Q: What does r2SCAN+rVV10 give for Tl3(HSeO3)(SeO4)·2H2O (P1)?
A: The net magnetic moment per formula unit is 0.00 μB.

Q: What does r2SCAN give for Ac3Cu2AmO8 (P4mm)?
A: The net moment is 5.26 μB per formula unit.

Q: What does r2SCAN give for WFe3Si2 (P4/mmm)?
A: The magnetic moment per formula unit is 0.00 μB.

Q: What does r2SCAN give for HfNbSi (I4/mmm)?
A: The net moment per formula unit is 0.00 μB.

Q: What does PBEsol give for CoRuAl (I4mm) (remark: another spin order may be lower)?
A: The magnetic moment per formula unit is 2.01 μB.

Q: What does r2SCAN+SOC give for PrMnSi (P4/nmm) (remark: other calculations of this phase find no net moment)?
A: The magnetic moment is 4.48 μB per formula unit.

Q: What does r2SCAN+rVV10 give for Na5Bi4 (Immm)?
A: The net magnetic moment per formula unit is 0.00 μB.

Q: What does r2SCAN give for perovskite-type RbTaO3?
A: The net moment is 0.00 μB per formula unit.

Task: estimate the HSE06 result for Ni2NbO5 (P-1).
Answer: total spin moment per formula unit 0.00 μB

Task: estimate the r2SCAN result for Sr4CuO5 (Immm).
Answer: magnetic moment 0.00 μB/formula unit

Q: What does LDA give for CaMnO2 (I41/amd)?
A: The magnetic moment is 0.00 μB/formula unit.

Q: What does r2SCAN+rVV10 give for Pb3VO4(PO4) (R3m)?
A: The total magnetic moment is 0.00 μB/formula unit.

Q: What does r2SCAN give for Ba2AgSbO5 (Cmcm)?
A: The total magnetic moment is 0.00 μB/formula unit.

Task: estimate the r2SCAN result for CuAl2Si2N5 (P21).
Answer: total magnetic moment 0.00 μB per formula unit

Q: What does HISS give for Cs2K2OsO4 (C2/m) (remark: other calculations of this phase find no net moment)?
A: The net moment is 2.00 μB/formula unit.

Task: estimate the vdW-DF3-opt2 result for La4Te3I2 (P-3m1).
Answer: magnetic moment 0.00 μB per formula unit

Task: estimate the r2SCAN+rVV10 result for HgS (C2/c).
Answer: total spin moment per formula unit 0.00 μB

Q: What does r2SCAN+SOC give for CrFe3Ir4 (I4/mmm) (remark: doubtful)?
A: The net magnetic moment is 6.84 μB/formula unit.

Q: What does HSEsol give for Mg18Cd5SnTe24 (P2)?
A: The net moment per formula unit is 0.00 μB.

Task: estimate the r2SCAN+U result for K2CrCl4F (P4/mmm).
Answer: magnetic moment per formula unit 0.00 μB

Task: estimate the r2SCAN result for Nb3Mn2Al3 (Immm).
Answer: net magnetic moment 0.00 μB per formula unit

Q: What does r2SCAN+rVV10 give for Li4EuSb2 (R-3m) (remark: the magnetic order is undecided)?
A: The net moment is 7.0 μB/formula unit.

Task: estimate the r2SCAN result for ScRh3B2 (R-3m).
Answer: total magnetic moment 0.00 μB/formula unit

Task: estimate the r2SCAN result for Mo5GeB2 (I4/mcm).
Answer: net magnetic moment 0.00 μB per formula unit

Q: What does r2SCAN+U give for Cs2AcCo2O6 (R-3m)?
A: The magnetic moment per formula unit is 0.00 μB.

Q: What does v2-sregTM give for FePd2Cu (P4/mmm) (remark: other calculations of this phase find no net moment)?
A: The net moment is 3.52 μB/formula unit.

Q: What does r2SCAN give for Ba3UO6 (R-3)?
A: The total spin moment per formula unit is 0.00 μB.

Q: What does r2SCAN give for CuInV4S8 (I-4m2)?
A: The total spin moment is 0.00 μB/formula unit.

Q: What does r2SCAN+rVV10 give for MgAl2SiP4 (Pmn21)?
A: The total magnetic moment is 0.00 μB/formula unit.

Task: estimate the PBEsol result for ZrVO3(PO4) (P-3).
Answer: net magnetic moment 0.00 μB/formula unit

Q: What does r2SCAN give for Sr2Co2ScN3 (Pmc21)?
A: The total magnetic moment is 0.00 μB/formula unit.

Q: What does r2SCAN+rVV10 give for Rb3CuAu3 (Cmcm)?
A: The total spin moment per formula unit is 0.00 μB.